crystal; space group; functional; remark; result
AgGaSnS4; I-4; r²SCANh; -; cell volume V (14 atoms) 339.2 Å³
La2TiRuO6; P4/mmm; SevenNet-l3i5 (machine-learned potential); -; cell volume V (10 atoms) 126.3 Å³
NaCrAs2O7; C2; r²SCAN+U; -; cell volume V (Z = 2) 263.8 Å³
BaCa2S3; Immm; SevenNet-l3i5 (machine-learned potential); -; cell volume V (12 atoms) 335.9 Å³
BaCaSn2O6; Imm2; MACE-MPA-0 (machine-learned potential); -; cell volume V (20 atoms) 277.3 Å³
LiYMo2O8; P-1; DFT-r2SCAN; -; cell volume V (24 atoms) 311.0 Å³
indium monosulfide; Fm-3m; MACE-MPA-0 (machine-learned potential); -; "cell volume V 180.6 Å³; number of atoms in the cell 8"
Y2Co3P4; P-4m2; DFT-r2SCAN; -; cell volume V (9 atoms) 133.8 Å³
HfZrC2; R-3m; DFT-PBEsol; -; "cell volume V (hexagonal axes) 149.9 Å³; number of formula units Z 3"
InBN2; P3m1; SevenNet-l3i5 (machine-learned potential); -; "cell volume V 43.25 Å³; number of atoms in the cell 4; volume per atom 10.81 Å³"
SnW3O8; R-3; DFT-PBEsol; -; "cell volume V (hexagonal axes) 413.8 Å³; number of formula units Z 3; volume per atom 11.49 Å³"
BaAlBr6; Fm-3m; MACE-MPA-0 (machine-learned potential); -; cell volume V (Z = 4) 1525 Å³
Zn4B6O13; I-43m; DFT-HSE06; -; cell volume V (Z = 2) 416.3 Å³
LiCoIn2; Fm-3m; DFT-r2SCAN; -; "cell volume V 259.4 Å³; number of formula units Z 4; volume per atom 16.21 Å³"
Al6As2PSb3; Cm; SCAN; -; "cell volume V 613.0 Å³; number of atoms in the cell 24; volume per atom 25.54 Å³"
In2Al2GaN4As; Imm2; DFT (LDA); -; "cell volume V 279.0 Å³; number of atoms in the cell 20"
α-cesium tin iodide; -; DFT-r2SCAN; -; cell volume V (Z = 1) 243.3 Å³
ScInTe3; R3m; rev-vdW-DF2; -; cell volume V (hexagonal axes, 15 atoms) 501.3 Å³
V6CuAu; Pm-3; MACE-MPA-0 (machine-learned potential); -; "cell volume V 110.8 Å³; number of formula units Z 1"
CuIr3; Pm-3m; DFT-PBEsol; -; cell volume V (4 atoms) 54.41 Å³
Ti4PtNiAl6; Imm2; DFT-HSE06; -; "cell volume V (Z = 2) 360.4 Å³; volume per atom 15.02 Å³"
Hf3Ru2Ga; P4/mmm; PET-OMAD-S (machine-learned potential); -; cell volume V (6 atoms) 101.8 Å³
Li2Gd2GaGe; P-6m2; DFT-r2SCAN; -; cell volume V (6 atoms) 126.6 Å³
Mg6S5Se; P-3m1; r²SCAN+SOC; -; "cell volume V 216.9 Å³; number of formula units Z 1"
HfCr4Zn3; P4/mmm; PET-OMat-S (machine-learned potential); not the ground state; "cell volume V 121.9 Å³; number of formula units Z 1; volume per atom 15.23 Å³"
KAgMgSnO4; P21/c; r²SCAN+rVV10; -; "cell volume V 423.0 Å³; number of atoms in the cell 32; volume per atom 13.22 Å³"
Sn3GeO8; R-3; DFT-PBEsol; -; "cell volume V (hexagonal axes) 395.0 Å³; number of formula units Z 3; volume per atom 10.97 Å³"
zinc indium selenide; Fd-3m; MACE-MPA-0 (machine-learned potential); -; "cell volume V 1441 Å³; number of formula units Z 8"
iron(II) iodide; Pnnm; DFT-r2SCAN; -; "cell volume V 186.2 Å³; number of atoms in the cell 6"
RbScS2; P63/mmc; DFT-r2SCAN; -; "cell volume V 194.6 Å³; number of formula units Z 2; volume per atom 24.32 Å³"
Ta3Cr5; Cmmm; PET-OMat-S (machine-learned potential); -; cell volume V (16 atoms) 225.5 Å³
KPS2; P-3m1; DFT-r2SCAN; -; cell volume V (4 atoms) 85.64 Å³